DFT (PBE) predicts that ZrScN2 (space group #123) has a V/N of 11.8 A^3/atom.